First-principles data

Y4PtGa12 (Im-3m), aluminum atom occupying a gallium lattice site (9-fold site), substituted fraction x = 1/24
functional: hybrid DFT (HSE06)
electronic density of states near the Fermi level (within about 0.4 eV): 0.196 states/eV per atom

Fe3CoPt4Ni4 (Pmm2)
functional: DFT (PBEsol)
electronic density of states near the Fermi level (within about 0.4 eV): 0.913 states/eV per atom
spin polarization near the Fermi level: -51.06 %
maximum spin magnetic moment on a single atom: 2.973 Bohr magnetons

HfFePtAl (F-43m), neutral antisite hafnium on the aluminum sublattice, supercell size: 32 atoms
functional: hybrid DFT (HSE06)
electronic density of states near the Fermi level (within about 0.4 eV): 0.340 states/eV per atom
spin polarization near the Fermi level: 19.20 %
net spin magnetization integrated over the cell: 9.034 Bohr magnetons
maximum spin magnetic moment on a single atom: 1.913 Bohr magnetons

HfTiAg2 (Cmm2)
functional: DFT (PBEsol)
electronic density of states near the Fermi level (within about 0.4 eV): 0.571 states/eV per atom
Voigt–Reuss–Hill shear modulus: 58.30 GPa
Hill-averaged Young's modulus: 152.5 GPa
Poisson's ratio νH in the Hill approximation: 0.308
isotropic aggregate VP: 4.493 km s⁻¹
transverse acoustic velocity vT in polycrystalline form: 2.366 km s⁻¹

Sr4Mg4SnSb3 (Pm)
functional: DFT (r2SCAN)
electronic density of states near the Fermi level (within about 0.4 eV): 0.415 states/eV per atom

In6P2As3Sb (P2/m)
functional: WC
electronic density of states near the Fermi level (within about 0.4 eV): 0.478 states/eV per atom

Ba2AgIrS4 (Amm2), m/n superlattice, m = 2, n = 2
functional: DFT (PBEsol)
electronic density of states near the Fermi level (within about 0.4 eV): 0.473 states/eV per atom
Voigt–Reuss–Hill shear modulus: 21.41 GPa
Hill-averaged Young's modulus: 55.65 GPa
Poisson's ratio νH in the Hill approximation: 0.300
isotropic aggregate VP: 3.560 km s⁻¹
transverse acoustic velocity vT in polycrystalline form: 1.904 km s⁻¹

tricobalt nitride (Co3N) (P6322)
functional: DFT (r2SCAN)
electronic density of states near the Fermi level (within about 0.4 eV): 0.995 states/eV per atom
spin polarization near the Fermi level: -66.58 %
maximum spin magnetic moment on a single atom: 1.308 Bohr magnetons

HfZrMoRh (F-43m), neutral antisite rhodium on the zirconium sublattice, supercell size: 32 atoms
functional: DFT (PBEsol)
electronic density of states near the Fermi level (within about 0.4 eV): 0.736 states/eV per atom

Ta4MoRuC2N4 (Cm), +1% (001) biaxial strain
functional: hybrid DFT (HSE06)
electronic density of states near the Fermi level (within about 0.4 eV): 0.260 states/eV per atom

IrNiCu2Ag3 (Cm)
functional: HISS
electronic density of states near the Fermi level (within about 0.4 eV): 0.348 states/eV per atom
IrNiCu5–IrNiAg5 mixing energy (Cm endmembers as reference): 57.90 meV/atom

ScHf2Si2 (P4/mbm), tin atom occupying a silicon lattice site, substituted fraction x = 1/12
functional: SCAN+rVV10
electronic density of states near the Fermi level (within about 0.4 eV): 0.755 states/eV per atom